crystal  space group  case  theory  remark  result
chalcopyrite In0.5Ga0.5P (001)  -  outermost layer half a plane of InGa, subsurface 2 P, from the bulk band edges  HSE06  -  surface ionization potential 4.80 eV
rubidium cerium bismuth telluride Rb3Ce2BiTe6  C2/m  -  r2SCAN+rVV10  -  energy above the convex hull 6 meV atom⁻¹; energy of cohesion 3.74 eV per atom; D_calc 5.32 g/cm^3; energy of formation including the spin-orbit interaction -1.318 eV per atom
Y-Ni-Ir-Al compound Y3NiIr2Al3  P-62m  -  r²SCAN  -  atomic volume 18.6 Å³/atom
Y-Pd-Zn compound Y6PdZn  I4/mmm  -  r²SCAN  -  single-crystal elastic constant C11 80.3 GPa; single-crystal elastic constant C12 38.6 GPa; single-crystal elastic constant C13 38.4 GPa; single-crystal elastic constant C33 70.2 GPa; single-crystal elastic constant C44 34.9 GPa; single-crystal elastic constant C66 33.9 GPa
C10H15ClN4OSZn  P-1  -  HSE06  -  theoretical E_g (direct) 2.80 eV; theoretical band gap including spin-orbit coupling 2.73 eV
Zr-Ag-Bi compound Zr5AgBi3  P6_3/mcm  -  r²SCAN  -  density of states at the Fermi level 0.46 per eV per atom
strontium copper fluoride SrCuF5  C2/c  -  r²SCAN  -  theoretical E_g (direct) 1.37 eV
C5H8N10  P2_1  -  r2SCAN+rVV10  -  compression modulus 16 GPa
SrAgSCl  P4/nmm  uniaxially strained by +2.4% along [001], zero transverse strain  r2SCAN+D3(BJ)-ATM  -  minimum optical phonon frequency ω_min at the Γ point (imaginary modes negative) 38.71 cm^-1; mean high-frequency relative permittivity 5.057; directionally averaged long-wavelength refractive index 2.249
ordered Mg0.5Cd0.5Te  R3m  -  r²SCAN  -  hole Fröhlich mass 0.63 m₀; Fröhlich effective mass for electrons 0.14 m₀
cesium yttrium indium selenide CsY2InSe4  P-6m2  -  r2SCAN + spin-orbit coupling  -  r2SCAN band gap with spin-orbit coupling 1.45 eV
Au(001) on Sr-ended SrHfO3(101) (orthorhombic perovskite structure)  -  -  r2SCAN+rVV10 with HSE06 band edges  -  Schottky barrier height for electrons 3.14 eV
europium nickel hydride Eu2NiH6  I4/mmm  Mössbauer signal from 151Eu nuclei  r²SCAN  -  Eu isomer shift relative to EuF3 -8.6 mm/s; Eu quadrupole interaction eQV_zz -2.84 mm/s; EFG tensor eigenvalue V_zz for Eu -2.26 ×10²¹ V/m²; asymmetry parameter of the electric field gradient at Eu 0.00
SiW2AlC2  P6_3/mmc  -  SevenNet-l3i5 (machine-learned potential)  -  formation energy from the elements 0.32 eV per atom
lanthanum copper selenide LaCuSe2  P2_1/c  point defect N_{Se}, site multiplicity 4, Wyckoff letter e, coordinates 0.09 0.72 0.5  HSE06  -  (0/-) charge transition level above the VBM 0.02 eV; (0/-) charge transition level below the CBM 1.71 eV
barium manganese carbide BaMn2C2  I4/mmm  -  r²SCAN  -  formation energy from the elements -0.06 eV per atom
Rh-Ir-Pt compound Rh2Ir7Pt  P-1  -  r²SCAN  -  perceptual lightness L* 90; color coordinate a* 0.00; CIE b* 0.00; C* 0.00
AgPd(SO4)2  C2/m  -  r²SCAN  -  mean net atomic charge of Ag from Bader analysis 0.89 e; mean net atomic charge of Pd from Bader analysis 1.42 e; mean net atomic charge of S from Bader analysis 4.03 e; mean net atomic charge of O from Bader analysis -1.30 e
half-Heusler ZrCoSb  -  -  r2SCAN, corrected for spin-orbit coupling  -  theoretical energy band gap 1.22 eV
NiIn2SnO6  R3  -  r2SCAN+U and HSE06  -  piezoelectric stress coefficient e_33 maximized over crystal orientation 0.85 C/m²; largest longitudinal piezoelectric modulus d 4.4 pC/N; max. piezo charge constant d (shear mode) 4.6 pC/N; absolute value of the hydrostatic piezoelectric charge coefficient 3.0 pC/N; max. longitudinal piezo voltage constant g 37.4 mV m/N; max. coupling kt² 2.7 %
CsCl-type ruthenium monosilicide  Pm-3m  temp. 600 K  r²SCAN  -  third-order force as a percentage of the second-order force for classical thermal displacements 21; percent of heat-carrying phonon scattering due to four-phonon processes 11; off-diagonal contribution to lattice thermal conductivity in percent 2
Ge3Sb4  Fd-3m  -  r²SCAN  -  atomic volume 28.5 Å³/atom
hexagonal close-packed titanium  -  -1% axial strain in the [11-20] direction  GFN1-xTB (tight binding)  without LO-TO splitting  maximum zone-center phonon frequency (no LO-TO splitting) 307 cm^-1
L10 MnIr (001)  -  outermost layer half a plane of Mn, subsurface Ir  r²SCAN  -  scalar surface stress ½ Tr f (positive if tensile) 0.1 N/m